First-principles data

Task: estimate the r2SCAN result for InGa$_2$ [I4/mmm].
Answer: volume of the conventional unit cell 124.3 Å³, number of formula units Z 2 and volume per atom 20.72 Å³

Task: estimate the PBEsol result for rock-salt cadmium sulfide.
Answer: cell volume V 157.2 Å³, number of formula units Z 4 and volume per atom 19.65 Å³

Task: estimate the PET-OMat-S (machine-learned potential) result for Si$_5$C$_3$SnGe [Cm].
Answer: unit-cell volume (Z = 2) 301.6 Å³

Q: What does HSE06 give for B$_4$AlPSb$_4$ [R3m]?
A: The unit cell volume (hexagonal axes) is 551.0 Å³ and the number of atoms in the cell is 30.

Task: estimate the PBEsol result for Fe$_2$Co$_3$Sb$_4$ [Cm].
Answer: conventional cell volume (Z = 2) 301.0 Å³

Task: estimate the r2SCAN+rVV10 result for SrAl$_2$O$_4$ (strontium aluminate) [P2$_1$/m].
Answer: unit-cell volume (14 atoms) 154.2 Å³ and volume per atom 11.01 Å³

Task: estimate the r2SCAN+rVV10 result for Hf$_4$TeSe$_6$S [P3m1].
Answer: volume of the conventional unit cell 310.1 Å³, number of formula units Z 1 and volume per atom 25.84 Å³

Task: estimate the r2SCAN result for NiO (nickel oxide) [P4$_2$/mmc].
Answer: volume of the unit cell 38.59 Å³ and number of atoms in the cell 4

Task: estimate the GAM result for BSc$_3$N$_4$ [Imm2].
Answer: volume of the conventional unit cell 203.5 Å³ and number of formula units Z 2

Q: What does PBEsol give for RhPdNi$_2$Si$_2$ [P4mm]?
A: The volume of the unit cell (Z = 1) is 72.94 Å³.

Task: estimate the PBE+D3(BJ) result for AlB$_7$N$_8$ [Imm2].
Answer: cell volume 303.0 Å³ and number of atoms in the cell 32

Q: What does MS2 give for fcc yttrium dihydride?
A: The conventional cell volume (Z = 4) is 139.5 Å³.

Task: estimate the r2SCAN result for Lu$_4$AgCu$_3$O$_{12}$ [Pm].
Answer: unit-cell volume 236.8 Å³ and number of formula units Z 1

Task: estimate the r2SCAN result for ZrZnTl [P6$_3$/mmc].
Answer: conventional cell volume (Z = 2) 119.3 Å³ and volume per atom 19.88 Å³

Task: estimate the r2SCAN result for BeCu2GeTe4 [I-42m].
Answer: unit cell volume 411.0 Å³, number of formula units Z 2 and volume per atom 25.69 Å³

Task: estimate the HISS+SOC result for Sc$_3$SeO$_2$ [Immm].
Answer: unit cell volume 168.5 Å³, number of formula units Z 2 and volume per atom 14.04 Å³